Calculated properties

Compound, Space group, Functional, Mean linear expansion coefficient α at room temperature [10⁻⁶/K], Grüneisen γ(300 K), Constant-pressure heat capacity (Cp) at room temperature [J/(mol K)], Entropy S at T = 298.15 K [J/(mol K)]
AgAl2CuSe4, "I-4, No. 82", r2SCAN, 7.543, 0.898, 185.36, 284.08
GeHf, "Fm-3m, No. 225", r2SCAN, 7.654, 1.435, 48.02, 69.40